DFT results

Formula; Space group; Case; Functional; Remark; Result
BiCrSbO6; P42nm; at 300 K; r2SCAN+U; -; "single-grain lattice thermal conductivity κl (a axis, 100 nm grain) 5.5 W m⁻¹ K⁻¹; b-axis lattice thermal conductivity of a single 100 nm grain 5.5 W m⁻¹ K⁻¹; intragranular κ_lat along the c axis (grain size 100 nm) 4.4 W m⁻¹ K⁻¹"
monoclinic Pt3Si(10-1)/trigonal Si3N4(10-10) junction; -; -; r2SCAN+rVV10; this method failed a lab check: work of separation; W_sep 2.97 J/m2
alpha-quartz SiO2; P3221; Hf on Si's site next to a vacancy of O; PBE0; Hf_Si–v_O(+2) may not be converged; binding energy Eb for (Hf_{Si}-Va_{O})^{+2} from Hf_{Si}^{0} + Va_{O}^{+2} (> 0 is attractive) 1.61 eV
C7H4Ag3O5P; P21/c; -; HSE06 hybrid DFT; -; calculated band-gap energy 3.13 eV
monoclinic BiSn7Ni6; #6; Pb atom occupying a Sn lattice site (Pb_{Sn}) (site 5 of 7), on 1 of 14 sublattice sites; r2SCAN+SOC; -; substitution energy E_sub 0.56 eV
triclinic Au2Sb2TeSe; #2; -; HSE06 hybrid DFT; -; calculated minimum direct band gap 0.57 eV
rock-salt scandium monoselenide; -; at T = 300 K; r2SCAN meta-GGA; -; "percentage ratio of third-order to harmonic forces under classical thermal sampling 20; four-phonon scattering as a percentage of all scattering of heat-carrying phonons 18; coherences' conductivity κC as a percentage of total lattice thermal conductivity 3"
rhombohedral RuW3Hf2(21-31) slab; #166; -; r2SCAN meta-GGA; -; specific surface energy 3.11 J/m2
TiPt2; Cmcm; -; r2SCAN meta-GGA; -; "Fermi-level density of states g(EF) in the presence of SOC 0.85 per eV per atom; atomisation energy per atom including spin-orbit effects 5.89 eV atom⁻¹"
orthorhombic Mg3Rb2GeP4; #21; -; r2SCAN+rVV10; -; "Rb-site Vzz -2.07 ×10²¹ V/m²; asymmetry parameter η of the Rb EFG tensor 0.93; magnitude of the Rb quadrupole coupling constant 6.69 MHz; highest Rb NQR frequency 3.80 MHz; Ge-site Vzz 1.20 ×10²¹ V/m²; asymmetry parameter η of the Ge EFG tensor 0.01"
orthorhombic Mg3K2SiP4; #72; -; HSE06 hybrid DFT; -; calculated minimum direct band gap 2.34 eV
NdBi; Fm-3m; -; r2SCAN+rVV10; 4f levels left out; calculated band gap in the presence of spin-orbit coupling 0.00 eV